Simulation summary

r2SCAN meta-GGA gives BaHf<sub>4</sub>N<sub>6</sub> (space group C2/m) a magnetic moment of 0.00 μB/formula unit.
DFT-LDA predicts that Zn3CoN (space group P4/mmm) has a magnetic moment of 0.41 μB/formula unit.
DFT (PBEsol) predicts that Mn2Fe3Pd (space group C2/m) (remark: doubtful; another spin order may be lower) has a magnetic moment of 1.88 μB/formula unit.
DFT (PBEsol) predicts that Ti<sub>3</sub>Co<sub>4</sub>Al (space group P4/mmm) has a magnetic moment of 2.34 μB/formula unit.